Calculated properties

Task: estimate the PBEsol, harmonic result for hexagonal SnCuLu [P63mc].
Answer: ω_upper/ω_lower for the first phonon band gap (PBEsol, 1 if none) 1.05, ZPE (PBEsol) 23.7 meV per atom and PBEsol vibrational entropy S_vib at 298 K 117.6 J/(mol K)